Calculated properties

triclinic C10H9Cl2HgN3 (#2) by r2SCAN+rVV10 => distance to the next valence band 0.24 eV
cubic Cd4Be3Si3O12S (#218) by DFT (r2SCAN) => rms displacement along one axis at 298 K (Cd) 0.091 Å, rms displacement along one axis at 298 K (Be) 0.080 Å, rms displacement along one axis at 298 K (Si) 0.068 Å, rms displacement along one axis at 298 K (O) 0.090 Å, rms displacement along one axis at 298 K (S) 0.091 Å
tetragonal ScMg2Sn (#123) by DFT (r2SCAN) => field gradient Vzz (Sc) -0.07 ×10²¹ V/m², field gradient's asymmetry (Sc) 0.00, quadrupole coupling size (Sc) 0.346 MHz, highest NQR line (Sc) 0.074 MHz, field gradient Vzz (Mg) -1.10 ×10²¹ V/m², field gradient's asymmetry (Mg) 0.68
orthorhombic SrPd3Ge (#74) by DFT (r2SCAN) => volume 20.8 Å³ per atom
trigonal In3AsSb2 (#164) by DFT (PBEsol) => lowest optical phonon at the zone centre (negative if imaginary) 56.76 cm⁻¹
Ag(110)/Lu2Sn2O7(110) junction by r2SCAN+rVV10 (remark: this method failed a lab check: work of separation) => work of separation 0.847 J/m²
tetragonal La3Zn2Al(110) slab (#123), 7.8 Å thick layer by HISS+SOC => work function 3.16 eV
orthorhombic PbIn2GaBr5 (#36) by r2SCAN+rVV10 => electrons per atom (filled shells, Ga 4s) 1.9, band centre from the valence band top (filled shells, Ga 4s) -3.42 eV, electrons per atom (filled shells, Ga 4p) 0.9, electrons per atom (filled shells, Br 4p) 5.3, band centre from the valence band top (filled shells, Br 4p) -2.63 eV
NiAs-type SnCu (P63/mmc), +2.4% biaxial strain in the (10-10) plane, other dimensions held by HSE03 => lowest optical phonon at the zone centre (negative if imaginary) 87.73 cm⁻¹
Ta3WTi2C6 (P-1), neutral C vacancy (next to 3 Ta and 3 Ti), 24-atom cell, from the pure elements by PET-OMAD-S (machine-learned potential) => formation energy 0.76 eV
tetragonal Zr6IrPd (#139) by DFT (r2SCAN) => volume 20.5 Å³ per atom
monoclinic FePS (#14), chlorine on the sulfur site, at the chemical potential limit most favorable to the defect by r2SCAN with HSE06 band edges => formation energy with Fermi level in mid gap 1.82 eV